formula & symmetry & functional & remark & result \\
\hline
trigonal TaNbSnC & P3̄m1 & DFT-r2SCAN & - & unit cell volume 135.1 Å³; number of atoms in the cell 8 \\
tetragonal LiGeP₂ & I4̄2d & MACE-MPA-0 (machine-learned potential) & - & unit cell volume (Z = 4) 341.5 Å³ \\
Ga2Al2N3As & Cmm2 & mBEEF & - & unit cell volume (16 atoms) 214.6 Å³; volume per atom 13.41 Å³ \\
tetragonal Sr₂Ag₃AlSn₄ & P4̄m2 & PET-OMat-S (machine-learned potential) & - & unit cell volume (10 atoms) 260.1 Å³ \\
tetragonal Ca₅Cu₂N₄ & P4/ncc & DFT-r2SCAN & - & unit cell volume (Z = 4) 782.3 Å³ \\
trigonal Ca₆Pt₂Au & P3̄1m & DFT-r2SCAN & - & unit cell volume (Z = 1) 292.4 Å³ \\
Nb6Cr4Fe7C5 & C2/m & DFT-PBE & - & unit cell volume 507.3 Å³; number of formula units Z 2 \\
Hf2ZrSe3Te3 & Cm & PBE+D3(BJ) & - & unit cell volume (18 atoms) 477.1 Å³ \\
tetragonal CsKSe & P4/nmm & SOGGA11 & doubtful: it relaxed to a cell whose proportions differ from the given one's by over 8% & unit cell volume 300.2 Å³; number of formula units Z 2; volume per atom 50.03 Å³ \\
AlB2-type niobium diboride & - & DFT-r2SCAN & - & unit cell volume 27.69 Å³; number of formula units Z 1 \\
Cs3PS3 & R3m & DFT-PBEsol & - & unit cell volume (hexagonal axes) 687.1 Å³; number of atoms in the cell 21 \\
tetragonal lanthana & P4₂/mcm & DFT-PBEsol & - & unit cell volume (10 atoms) 183.5 Å³ \\
tetragonal SrHg₂Cd₉ & I4₁/amd & DFT-r2SCAN & - & unit cell volume 1116 Å³; number of atoms in the cell 48; volume per atom 23.26 Å³ \\
monoclinic caesium carbonate & P2₁/c & vdW-DF-cx & it relaxed far from the starting structure & unit cell volume (Z = 4) 494.6 Å³; volume per atom 20.61 Å³ \\
orthorhombic Ta₂W₂CN₃ & Fmm2 & MACE-MPA-0 (machine-learned potential) & - & unit cell volume 333.4 Å³; number of atoms in the cell 32 \\
LiCuMgSiS4 & I-4 & DFT-r2SCAN & - & unit cell volume 310.9 Å³; number of formula units Z 2 \\
AlCl3 & C2/m & optB88-vdW & - & unit cell volume (16 atoms) 354.2 Å³ \\
rhombohedral La₅OsS₃Cl & R3m & DFT-r2SCAN & - & unit cell volume (hexagonal axes, 30 atoms) 798.3 Å³; volume per atom 26.61 Å³ \\
monoclinic Co₂Ag₂Ir₃ & Cm & DFT-HSE06 & doubtful: it relaxed to a cell whose proportions differ from the given one's by over 8% & unit cell volume 207.2 Å³; number of atoms in the cell 14 \\
AuSb7Te & P3m1 & DFT-r2SCAN & - & unit cell volume (9 atoms) 263.1 Å³ \\
tetragonal NbRh₄Ga₅ & P4/mmm & DFT-r2SCAN & - & unit cell volume 141.0 Å³; number of formula units Z 1 \\
Ca3Mn2O7 & Cmc21 & r²SCAN+U & - & unit cell volume (Z = 4) 531.4 Å³ \\
cubic Sc₁₂Ni₆Te & Im3̄ & r²SCAN+rVV10 & - & unit cell volume 730.0 Å³; number of atoms in the cell 38 \\
rhombohedral Si₅C₂Ge₃ & R3m & DFT-r2SCAN & - & unit cell volume (hexagonal axes, 30 atoms) 497.0 Å³ \\